DFT results

r²SCAN run on Sr6ZnAl (I4/mmm) (remark: metallic, and in good metals electrons carry most of the heat) finished: ratio of bulk modulus to shear modulus = 1.43, speed of longitudinal sound waves = 3.37 km/s, shear sound velocity = 2.03 km/s, mean sound speed = 2.24 km/s, ΘD = 191 K, amorphous limit of the lattice thermal conductivity = 0.34 W m⁻¹ K⁻¹
r²SCAN run on MnVP (Pnma, #62) (remark: metallic, and in good metals electrons carry most of the heat) finished: ratio of bulk modulus to shear modulus = 1.56, speed of longitudinal sound waves = 7.25 km/s, shear sound velocity = 4.26 km/s, mean sound speed = 4.72 km/s, ΘD = 615 K, amorphous limit of the lattice thermal conductivity = 1.7 W m⁻¹ K⁻¹